| formula | symmetry | system | theory | remark | result | lab value |
|---|---|---|---|---|---|---|
| tetragonal BaGa₂Se₄ | I422 | - | r2SCAN+rVV10 shifted to the HSE06 gap | - | absorption threshold for vertical transitions at α = 1 μm⁻¹ 3.63 eV; calculated onset energy in excess of the band gap Eg 0.79 eV; absorption threshold for vertical transitions at α = 10 μm⁻¹ 3.90 eV; direct-transition absorption coefficient α(589 nm) 0.00 per μm; limiting efficiency of a 0.5-micrometre-thick solar cell based on the direct absorption spectrum 0.8 % | - |
| tetragonal MnInAlTe₄ | I4̄ | - | r2SCAN+rVV10 | - | square root of the c-axis mean-square displacement (MSD) of Mn at 298 K 0.135 Å; rms vibrational amplitude of manganese in a direction perpendicular to c at 298 K 0.131 Å; square root of the c-axis mean-square displacement (MSD) of In at 298 K 0.127 Å; rms vibrational amplitude of indium in a direction perpendicular to c at 298 K 0.125 Å; square root of the c-axis mean-square displacement (MSD) of Al at 298 K 0.116 Å; rms vibrational amplitude of aluminum in a direction perpendicular to c at 298 K 0.130 Å | - |
| orthorhombic Sc₅MgIn₂ | Amm2 | - | DFT-r2SCAN | - | number of electrons per f.u. not assigned to any atom 0.03 | - |
| Tm₂V₂O₇ pyrochlore | - | - | r2SCAN+U | 4f levels left out | energy above the convex hull 33 meV/atom; volumetric mass density 7.55 g cm⁻³; total magnetic moment without the 4f contribution 2 μB per formula unit | - |
| trigonal Ti₄In₂CO | P3̄m1 | - | DFT-r2SCAN | - | volumetric mass density 6.35 g cm⁻³; E_hull (compound itself excluded from the hull) 56 meV/atom; crystal binding energy relative to isolated atoms 5.36 eV atom⁻¹; total DOS at the Fermi energy 0.44 per eV per atom | - |
| orthorhombic Cd₂ZnSe₃ | Imm2 | - | HSEsol | - | magnetic moment 0.00 μB per atom | - |
| monoclinic Li₂PuSbSe₄ | P2/m | - | r2SCAN shifted to the HSE06 gap | - | refractive index in the long-wavelength limit 2.99; high-frequency dielectric constant ε∞ 8.92; real refractive index (589 nm) 3.42; birefringence in the long-wavelength limit 0.231; double refraction for 589 nm light 0.352; absorption threshold for vertical transitions at α = 1 μm⁻¹ 1.82 eV | - |
| V2O3 | Ia-3 | Mn substituting for V (site 1 of 2), 1 in 16 | DFT-r2SCAN | - | cell length a 9.374 Å; avg. dopant–NN distance (6 neighbors) 2.095 Å; atomic volume change ΔΩ/Ω0 0.569 % | - |
| tetragonal BeZnSnPbBi₄ | I4̄ | - | DFT-r2SCAN | - | volumetric mass density 7.686 g cm⁻³; mean NN distance 2.670 Å; cell length a 6.414 Å; unit cell dimension c 12.98 Å; average of the 4 shortest interatomic distances from the Bi site 2.801 Å | - |
| ScLaAl2O6 | P-3m1 | - | DFT-PBEsol | without LO-TO splitting | highest-frequency Γ mode without LO–TO splitting 841 cm^-1 | - |
| trigonal La₃PtGa₅O₁₄ | P321 | - | DFT-r2SCAN | - | ordinary index of refraction no (E ⊥ c) 2.006; refractive index nc (E ∥ c) 2.058 | - |
| monoclinic MgSc₂V₂O₈ | C2 | - | r2SCAN+U | - | hole band mass in a direction inclined at 8° to [100] 3.0 m₀; mh at 8° to the (001) plane normal 6.5 m₀ | - |
| Y3Zn2In9 | Immm | - | DFT-r2SCAN | - | ε″ (interband, 3 eV) 17; ε″ (interband, 5 eV) 4.5 | - |
| tetragonal Zr₂Mn₅Sn₃ | I4/mmm | - | DFT-r2SCAN | - | formation energy from the elements -0.26 eV atom⁻¹ | - |
| CsMnSbCl6 | P312 | - | r2SCAN+U+rVV10 | - | energy above the convex hull 59 meV/atom; volumetric mass density 2.87 g cm⁻³; energy of formation including the spin-orbit interaction -1.489 eV atom⁻¹ | - |
| C2/c Ta2O5(111) on Im-3m Fe(110) | - | - | r2SCAN+rVV10 | an idealized interface; this method failed its lab check | high-frequency (clamped-ion) inverse interface capacitance -3.5 m²/F; ΔEOT (frozen ions) -1.2 Å | - |
| orthorhombic Cu₂ZnGeS₄ (CZGS) | Ama2 | -1% biaxial strain in the (001) plane | DFT-r2SCAN | - | strong-absorption onset (α = 10 μm⁻¹) 1.739 eV; reflectance (589 nm) 27.30 %; real refractive index (589 nm) 3.024; extinction coefficient k at 589 nm 0.668; real refractive index (193 nm) 2.706; extinction coefficient k at 193 nm 1.597 | unstrained Cu2ZnGeS4 (phase not stated): refractive index 2.65 (at 886 nm, at photon energy 1.4 eV) |
| BaZrGeO5 | C2/c | - | DFT-HSE06 | - | calculated smallest direct gap 5.35 eV; calculated Eg^SOC 5.34 eV | - |
| Mg3W2TeO12 | P2/c | - | DFT-HSE06 | - | magnetic moment 0.00 μB per atom | - |
| cubic Y₂ZnSe₄ | Fd3̄m | Al substituting for Zn, in the growth that favours it most | r2SCAN+rVV10 with HSE06 band edges | Its formation energy is below zero at every Fermi level, so either the crystal takes up this defect in bulk, or a competing phase that would limit it isn't listed | defect formation energy at the valence band maximum (q = +1) -1.45 eV; defect formation energy at the valence band maximum (q = 0) -0.41 eV | - |
| TiO₂ (101) [I4₁/amd] on a BaTiSi₃O₉ (112̄0) substrate | - | - | r2SCAN+rVV10 | - | interface separation energy 0.73 J/m²; minimum distance across the interface d_min 1.67 Å; dipole potential step across the interface 0.00 eV | - |
| Li₃TaO₄ (010)/tetragonal BaTiO₃ (100) heterostructure | - | - | r2SCAN+rVV10 with HSE06 band edges | - | hole barrier from Li₃TaO₄ into BaTiO₃ -0.152 eV; electron barrier from BaTiO₃ into Li₃TaO₄ 2.72 eV | - |
| monoclinic ordered CaSe₀.₂₅S₀.₇₅ | P2/c | at 600 K | DFT-r2SCAN | - | intragranular κ_lat along the a axis (grain size 100 nm) 3.1 W/m-K; intragranular κ_lat along the b axis (grain size 100 nm) 2.9 W/m-K; grain-interior phonon thermal conductivity parallel to c at 100 nm grain size 3.3 W/m-K | - |
| tetragonal AuPd₄ | I4/mmm | - | DFT-r2SCAN | - | atomic volume 15.4 Å3/atom | - |